Simulation summary

Q: What does MACE-MPA-0 (machine-learned potential) give for Pb2HgZnS4 (space group P3m1, no. 156) (in the unit cell of Cd2HgZnS4)?
A: The lowest optical-branch frequency at the BZ center (negative for an imaginary mode) is -46.49 cm^-1.

Q: What does r2SCAN+rVV10 give for a-Ge31Ga11Se58 (remark: a learned potential made the glass; its conductivities tend to be high)?
A: The minimum thermal conductivity κ_min at 300 K from the Cahill model is 0.35 W/m-K, the Cahill–Pohl κ_min in the high-temperature limit is 0.35 W/m-K, the vL is 2.73 km/s and the transverse sound velocity vt is 1.52 km/s.

Q: What does r2SCAN+U give for MgCr2O(PO4)2 (space group Pnma, no. 62)?
A: The modulus of elasticity in shear is 56 GPa and the Young modulus is 139 GPa.

Q: What does HISS give for HgCoC4N4Se4 (space group I-4, no. 82) (ε_biax = +1.6% in the (001) plane, all other strains zero)?
A: The electron band mass is 4.41 m0.

Task: estimate the r²SCAN result for NH4RbBr2 (space group I41/amd, no. 141).
Answer: zz component of the Br electric-field-gradient tensor in its principal axis system 2.55 ×10²¹ V/m², quadrupole asymmetry parameter for bromine 0.62, magnitude of the Br quadrupole coupling constant 19.0 MHz and maximum bromine nuclear quadrupole resonance (NQR) frequency 10.1 MHz

Task: estimate the r2SCAN+rVV10 result for Rb3Nd2HoTe6 (space group C2/m).
Answer: energy separation between the two highest valence bands 0.00 eV

Task: estimate the PBEsol result for Ga4BAs5 (space group I-4m2, no. 119) (-1% strain applied along the [100] axis).
Answer: average volume per atom 20.5 Å3/atom

Task: estimate the r²SCAN result for MgPd4Au3 (space group I4/mmm, no. 139).
Answer: L* 80, CIELAB a* (+ red, − green) 2, b* value 3 and C* 4

Q: What does r²SCAN give for Ca26ZnF54 (space group Fm-3m)?
A: The density is 3.30 g/cm^3, the decomposition energy (negative if stable) is 9 meV atom⁻¹ and the cohesive energy per atom is 5.43 eV atom⁻¹.

Q: What does HSE06+D3(BJ) give for HgGaF4 (space group P-1, no. 2)?
A: The lowest optical-branch frequency at the BZ center (negative for an imaginary mode) is 30.97 cm^-1.

Q: What does r2SCAN+rVV10 give for tetragonal sodium thiophosphate (space group P-421c, no. 114)?
A: The modulus of elasticity in shear is 10 GPa and the Young modulus is 26 GPa.

Task: estimate the r2SCAN+rVV10 result for W2MoSe2S4 (space group P3m1, no. 156).
Answer: mean atoms-in-molecules (AIM) charge on W 1.47 e, mean atoms-in-molecules (AIM) charge on Mo 1.02 e, mean atoms-in-molecules (AIM) charge on Se -0.51 e and mean atoms-in-molecules (AIM) charge on S -0.74 e

Q: What does r²SCAN give for NiRuP4 (space group P2/m)?
A: The mean interband ε″ (800–2500 nm) is 12.

Task: estimate the r2SCAN+rVV10 and r2SCAN result for BiNbF10 (space group P-1).
Answer: frequency of the strongest IR mode 680 cm^-1, intensity of the strongest IR band 477 km/mol, sum of IR intensities 2960 km/mol and highest polar longitudinal optical phonon frequency 771 cm^-1

Task: estimate the PET-MAD-S 1.6 (machine-learned potential) result for Ca3Ag2Zn (space group Cmmm, no. 65).
Answer: lowest optical-branch frequency at the BZ center (negative for an imaginary mode) 40.93 cm^-1

Task: estimate the r²SCAN result for Sc4Pt2In5 (space group P2/m, no. 10).
Answer: occupation n_3d per Sc atom 1.8, normalized first moment of the occupied Sc 3d projected density of states about EF -2.17 eV, occupation n_5d per Pt atom 8.9, normalized first moment of the occupied Pt 5d projected density of states about EF -3.84 eV, occupation n_5s per In atom 1.2 and normalized first moment of the occupied In 5s projected density of states about EF -5.65 eV

Task: estimate the r²SCAN result for Ca2GaIrO6 (space group P21/c, no. 14).
Answer: vibrational Helmholtz energy A_vib at 50 K 62 meV atom⁻¹, vibrational Helmholtz energy A_vib at 100 K 61 meV atom⁻¹, vibrational Helmholtz energy A_vib at 200 K 52 meV atom⁻¹, vibrational Helmholtz energy A_vib at 298 K 36 meV atom⁻¹, vibrational Helmholtz energy A_vib at 600 K -51 meV atom⁻¹ and vibrational Helmholtz energy A_vib at 1000 K -223 meV atom⁻¹

Task: estimate the r²SCAN result for Cu6MoO8 (space group Pm-3, no. 200) (remark: doubtful).
Answer: formation energy per atom -0.87 eV atom⁻¹

Task: estimate the HSE06 result for RbTl2LaSeS2 (space group P21/m, no. 11).
Answer: theoretical band gap 1.86 eV

Q: What does PBEsol give for BaCaLa2Rh (space group P4/mmm, no. 123)?
A: The average volume per atom is 36.6 Å3/atom.

Task: estimate the r²SCAN result for LaHfIn6 (space group P4/mmm, no. 123).
Answer: formation energy per atom -0.37 eV atom⁻¹

Task: estimate the r²SCAN result for CeUO5 (space group C2/c, no. 15).
Answer: formation energy per atom -3.40 eV atom⁻¹

Task: estimate the r²SCAN result for WMo14Cr (space group P4/mmm, no. 123) (remark: metallic, and in good metals electrons carry most of the heat).
Answer: ratio of bulk to shear moduli (K/G) 2.07, speed of sound (longitudinal) 6.36 km/s, speed of sound (transverse waves) 3.45 km/s, vm 3.85 km/s, Debye temperature (ΘD) 460 K and minimum lattice contribution to the thermal conductivity 1.2 W/m-K

Task: estimate the r2SCAN+rVV10 result for CsErCdTe3 (space group Cmcm, no. 63).
Answer: one-dimensional rms displacement of Cs atoms at 298 K 0.159 Å, one-dimensional rms displacement of Er atoms at 298 K 0.115 Å, one-dimensional rms displacement of Cd atoms at 298 K 0.133 Å and one-dimensional rms displacement of Te atoms at 298 K 0.117 Å